| Formula | Space group | Functional | Result |
|---|---|---|---|
| ScAu | No. 166 | PET-OMAD-S (machine-learned potential) | unit-cell volume (hexagonal axes) 113.2 Å³; number of formula units Z 3; volume per atom 18.86 Å³ |
| Nb2B | No. 140 | r²SCAN | volume of the unit cell 164.9 Å³; number of formula units Z 4 |
| EuAuGa | Pnma | r²SCAN | unit cell volume 268.3 Å³; number of formula units Z 4; volume per atom 22.36 Å³ |
| Ag3POSe3 | Cm | SevenNet-0 (machine-learned potential) | unit cell volume (16 atoms) 381.9 Å³; volume per atom 23.87 Å³ |
| WC-type niobium nitride | No. 187 | LDA | unit cell volume (Z = 1) 20.96 Å³ |
| BaAg2TlSe4 | I-42m | HSE06 | volume of the conventional unit cell 446.6 Å³; number of formula units Z 2; volume per atom 27.92 Å³ |
| CdB2O4 (cadmium metaborate) | No. 5 | HSE06 | conventional cell volume (14 atoms) 152.6 Å³ |
| Pt3IrSi4 | No. 6 | PBE | unit cell volume (Z = 1) 120.7 Å³ |